Computed values

Formula & Symmetry & Case & Functional & Remark & Result \\
\hline
Mn6ZnGeN2 & P4/mmm & - & r2SCAN & - & single-crystal elastic constant C11 215 GPa; single-crystal elastic constant C12 44.6 GPa; single-crystal elastic constant C13 62.4 GPa; single-crystal elastic constant C33 217 GPa; single-crystal elastic constant C44 59.2 GPa; single-crystal elastic constant C66 50.4 GPa \\
Sb3O4Br & P4/mmm & - & PBEsol & - & volume 16.2 Å³/atom \\
LaMgMnSnO6 & Pc & - & HSE06 & - & high-frequency dielectric constant 4.35; refractive index 2.09; optical birefringence 0.117; sub-gap reflectivity R 0.124; clamped-ion polarisability 15.1 Å³ per formula unit \\
orthorhombic Gd$_2$TiO$_5$ & - & - & r2SCAN & - & spacing between the uppermost valence band and the next one of like spin 0.01 eV \\
orthorhombic WMoRu$_5$Ag & No. 38 & +1.6% equibiaxial strain in (001) & PET-MAD-S 1.6 (machine-learned potential) & - & volume 14.5 Å³/atom \\
α-germanium(IV) nitride & - & uniaxially strained by -1.2% along [11$\bar{2}$0] & r2SCAN+D3(BJ) & - & E$_{strain}$ 1.432 meV per atom; axial stress under uniaxial loading (tensile positive) -3.058 GPa \\
CaHfO3/Ba0.5Sr0.5TiO3 on SrTiO3(001) & - & - & a dielectric-dependent hybrid+SOC & this method failed a lab check: barrier for electrons & barrier height for electrons going from CaHfO$_3$ to Ba$_{0.5}$Sr$_{0.5}$TiO$_3$ -2.752 eV \\
Pm-3n Mo3Ga(100) on P6/mmm ScB2(10-11) & - & - & r2SCAN+rVV10 & - & work of interfacial separation 3.45 J/m²; shortest nearest-neighbor distance across the interface 2.20 Å; junction contact potential 0.905 eV \\
WGe2 & I4/mmm & Mn substituting for Ge, 1 in 18 & PET-OMat-S (machine-learned potential) & - & substitution energy E$_{sub}$ 0.84 eV \\
tetragonal Ti$_2$PdAu$_3$ & No. 99 & - & MACE-MPA-0 (machine-learned potential) & - & incompressibility 169 GPa \\
S2O5F2 & P-421c & - & r2SCAN+rVV10 & - & energy above the convex hull 0.0 meV per atom; E$_{coh}$ 3.91 eV/atom; density ρ 2.42 g cm⁻³ \\
MgScHf2N & P4/mmm & - & r2SCAN & - & electronic density of states near the Fermi level (within about 0.2 eV) 0.456 states/eV per atom; direction-averaged Drude plasma frequency 4.051 eV; ħω_p,ab 3.965 eV; c-axis Drude plasma frequency 4.218 eV; directionally averaged resistivity–mean free path product 14.88 10⁻¹⁶ Ω m²; ρλ perpendicular to the c-axis 15.42 10⁻¹⁶ Ω m² \\